Simulation summary

With DFT-HSE06, we obtain for BaSrZr2O6 (Imm2) a conventional cell volume of 285.7 Å³, a number of atoms in the cell of 20 and a volume per atom of 14.28 Å³.
Calculations on BH3 (P63/m) with r²SCAN+rVV10 yield a conventional cell volume (Z = 2) of 74.64 Å³.
Calculations on MgAg2SnTe3Se (Cm) with SevenNet-l3i5 (machine-learned potential) yield a conventional cell volume of 526.6 Å³, a number of formula units Z of 2 and a volume per atom of 32.91 Å³.
Calculations on Al5P2As2Sb (Imm2) with PET-OMAD-S (machine-learned potential) yield a conventional cell volume of 459.4 Å³, a number of formula units Z of 2 and a volume per atom of 22.97 Å³.
With DFT-r2SCAN, we obtain for Ca2PdAu (P4/mmm) a conventional cell volume (4 atoms) of 90.08 Å³.
With DFT-r2SCAN, we obtain for Sc2Ni2Sb (P4/mbm) a conventional cell volume of 168.1 Å³ and a number of atoms in the cell of 10.
Calculations on Pb2Sn2HgSe5 (Cm) with r²SCANh yield a conventional cell volume (20 atoms) of 571.0 Å³.
With Stillinger-Weber (force field), we obtain for β-HgS a conventional cell volume of 201.0 Å³ and a number of atoms in the cell of 8.
With DFT-r2SCAN, we obtain for AuPO4 (C2/c) a conventional cell volume (24 atoms) of 340.1 Å³.
Calculations on CsRbCo2O4 (I-4) with r²SCAN+U yield a conventional cell volume (16 atoms) of 274.7 Å³ and a volume per atom of 17.17 Å³.
Calculations on ZrPtSi (Pnma) with r²SCAN+D3(BJ) yield a conventional cell volume (12 atoms) of 193.5 Å³.
Calculations on FeOTe (Pmma) with r²SCAN+rVV10 yield a conventional cell volume (Z = 2) of 100.3 Å³.
With r²SCAN+U, we obtain for NaCu4F8 (C2/m) a conventional cell volume of 364.0 Å³, a number of atoms in the cell of 26 and a volume per atom of 14.00 Å³.
Calculations on Li2GeSe3 (Cmc21) with r²SCAN+rVV10 yield a conventional cell volume of 1704 Å³ and a number of formula units Z of 12.
With r²SCAN+SOC, we obtain for Ca4Ir4Ga2SiGe (I4mm) a conventional cell volume (24 atoms) of 491.5 Å³ and a volume per atom of 20.48 Å³.
Calculations on InAl2N3 (P63mc) with PET-MAD-S 1.6+D3(BJ) (machine-learned potential) yield a conventional cell volume of 143.4 Å³ and a number of formula units Z of 2.